Computed values

| Formula | Symmetry | System | Functional | Site-averaged Pd 3d5/2 BE (initial-state approximation) [eV] | Largest initial-state Pd 3d5/2 core-level shift between any two sites [eV] |
|---|---|---|---|---|---|
| tetragonal lanthanum lutetium palladium silicide LaLuPd<sub>2</sub>Si<sub>6</sub> | P4mm | element: Pd | r²SCAN, initial state alone | 337.09 | 0.25 |